Calculated properties

Calculations on Cu2MnSc (No. 123) with DFT (LDA) yield an enthalpy of formation of 0.0 eV per atom.